Calculated properties

SiTe4 (R-3m, #166) / PBE+D3 / magnetic moment 0.00 μB per formula unit